Simulation summary

We ran LDA on Ta2Ag (space group P-3m1) (lattice parameters set to Mo2Ag values) and found that its DOS near EF (about ±0.2 eV) is 0.912 states/eV per atom and its mean Fermi speed is 3.734 10⁵ m/s.